First-principles data

crystal & space group & system & method & remark & ΔE$_{f}$ [eV per atom] \\
\hline
GdCuSi & P6$_{3}$/mmc & - & SOGGA & - & -0.7 \\
Na$_{2}$SrF$_{4}$ & I4$_{1}$/amd & - & DFT (r2SCAN) & - & -3.5 \\
Ba$_{2}$Au$_{4}$InSn$_{3}$ & P$\bar{4}$m2 & - & DFT (r2SCAN) & - & -0.7 \\
melilite-type Sr$_{2}$MnGe$_{2}$OS$_{6}$ & - & FM state & DFT (PBEsol) & - & -1.2 \\
SrCu$_{8}$Zn$_{4}$ & I4/mmm & - & DFT (r2SCAN) & - & -0.1 \\
YTiS & P4/nmm & - & MACE-MPA-0 (machine-learned potential) & - & -1.2 \\
BiBr$_{6}$NaRb$_{2}$ & P2$_{1}$/c, monoclinic & - & r2SCAN+rVV10 & - & -1.5 \\
Y$_{4}$RhAl & F$\bar{4}$3m & - & DFT (LDA) & doubtful: it includes the strain energy of another functional's geometry & -0.5 \\
In$_{2}$BiSe & P2$_{1}$/c & - & r2SCAN+rVV10 & - & -0.2 \\
RuAsSe & P2$_{1}$ & - & hybrid DFT (HSE06) & - & -0.6 \\
Zn3AlAs3 & I-4m2 & - & r2SCAN+rVV10 & - & -0.3 \\
Cs$_{2}$AmCl$_{4}$ & I4/mmm & - & r2SCAN+rVV10 & - & -2.4 \\
SrTeO$_{4}$ & Pbcn & - & r2SCAN+rVV10 & - & -2.0 \\
RbDyMo$_{2}$O$_{8}$ & P$\bar{3}$m1 & - & DFT (r2SCAN) & - & -2.6 \\
Ga6As5Sb & Pm & - & hybrid DFT (HSE06) & doubtful: it includes the strain energy of another functional's geometry & -0.4 \\
Au8Ge5P11 & P1 & - & DFT (r2SCAN) & - & -0.1 \\
HgZn$_{2}$SSe$_{2}$ & Cm & - & WC & doubtful: it includes the strain energy of another functional's geometry & -0.5 \\
Y$_{0.833}$Gd$_{2.167}$GaO$_{6}$ & Cmc2$_{1}$ & randomly mixed alloy & DFT (r2SCAN) & - & -3.4 \\
HfTi$_{2}$B$_{6}$ & R$\bar{3}$m & - & DFT (r2SCAN) & - & -1.1 \\
TaW$_{3}$Ni$_{2}$ & Cmmm & - & DFT (PBEsol) & - & 0.0 \\
V$_{3}$Ir$_{5}$ & Cmmm & - & DFT (r2SCAN) & - & -0.5 \\
SrTiSi3O9 & P-6c2 & - & DFT (r2SCAN) & - & -3.2 \\
Y$_{2}$C electride & R$\bar{3}$m & - & r2SCAN+D4 & - & -0.4 \\
Zr$_{3}$S$_{3}$Se$_{2}$Te & P3m1 & - & rev-vdW-DF2 & - & -1.3 \\
RhOF & Pmmn & - & r2SCAN+rVV10 & - & -1.3 \\
In$_{4}$NAs$_{2}$Sb & R3m & - & PET-OMAD-S (machine-learned potential) & - & 0.1 \\
Cu$_{6}$ZnAl$_{2}$ & C2/c & - & DFT (r2SCAN) & - & -0.1 \\
YZrPt & P4/nmm & - & rMS-RPBEl & - & -0.9 \\
MgZnHg$_{2}$STe$_{3}$ & Pm & - & hybrid DFT (HSE06) & - & -0.6 \\
KCu$_{3}$S$_{2}$ & C2/m & - & DFT (r2SCAN) & - & -0.6 \\
Sc$_{3}$ON$_{2}$ & Immm & - & DFT (r2SCAN) & - & -2.6 \\
C8H10N2OS & P-1 & - & r2SCAN+rVV10 & - & -0.2 \\